Formula & Symmetry & Method & Result \\
\hline
monoclinic Ga5As4P & P21 & r2SCAN+rVV10 & unit cell volume 439.4 Å³; number of formula units Z 2 \\
orthorhombic Ni-Fe-Co compound Ni8FeCo & Cmmm & MACE-MPA-0 (machine-learned potential) & unit cell volume 220.6 Å³; number of atoms in the cell 20 \\